DFT results

At the DFT-r2SCAN level, CaY₆S₈ (Fm3̄m, cubic) shows a bulk modulus of 84 GPa.
At the r²SCAN+U level, NiAs₂O₆ (P3̄1m, trigonal) shows a bulk modulus of 175 GPa.
According to DFT-r2SCAN, PdGeTe (Pca2₁, orthorhombic) has a bulk modulus of 95 GPa.
At the r²SCAN+rVV10 level, Sc₄As₃S (R3̄m, rhombohedral) shows a bulk modulus of 96 GPa.
At the PET-OMat-S (machine-learned potential) level, FeCo₂Pt₄Ni (P2/m, monoclinic) shows a bulk modulus of 84 GPa.
According to DFT-PBEsol, CsLiO₂Cl (Cm, monoclinic) has a bulk modulus of 17 GPa.
According to DFT-r2SCAN, TaPd₅Pt₆ (Immm, orthorhombic) has a bulk modulus of 234 GPa.
At the PET-OMat-S (machine-learned potential) level, Cu₄Ni (I4/mmm, tetragonal) shows a bulk modulus of 155 GPa.
According to DFT-r2SCAN, La2Rh2Sn3 (C2/m) has a bulk modulus of 90 GPa.
According to DFT-r2SCAN, MgZr₃O (Cmcm, orthorhombic) has a bulk modulus of 109 GPa.
At the r²SCAN+rVV10 level, C12H8Hg2I4N6 (P-1) shows a bulk modulus of 12 GPa.
According to DFT-r2SCAN, SrNiRhCu (R3m, rhombohedral) has a bulk modulus of 80 GPa.
According to DFT-r2SCAN, ZnB₉N (R3̄m, rhombohedral) has a bulk modulus of 217 GPa.
According to DFT-r2SCAN, Ti₁₃Ga₃B₂₀ (Pmmm, orthorhombic) has a bulk modulus of 220 GPa.
At the DFT-r2SCAN level, ZrFeAl₄ (Pmma, orthorhombic) shows a bulk modulus of 113 GPa.
At the DFT-r2SCAN level, La2CoRuSi2 (P-4m2) shows a bulk modulus of 62 GPa.